DFT results

Q: What does PBEsol give for CuAuO2 in P63/mmc?
A: The net moment per formula unit is 0.87 μB.

Task: estimate the r2SCAN result for Ti3Ni2Zn3 in P-62m.
Answer: net moment per formula unit 0.00 μB

Task: estimate the r2SCAN+SOC result for NiRhF6 in R-3.
Answer: net moment per formula unit 2.94 μB

Q: What does r2SCAN give for Co6CuAg in Pmm2 (remark: another spin order may be lower)?
A: The net moment per formula unit is 11.35 μB.